Simulation summary

orthorhombic PuULiSe4 [Imma] by r²SCAN+rVV10 => U-projected spin moment magnitude from a calculation with spin-orbit coupling 1.95 Bohr magnetons, Pu-projected spin moment magnitude from a calculation with spin-orbit coupling 4.57 Bohr magnetons, net spin magnetic moment including spin–orbit interaction 6.76 μB per formula unit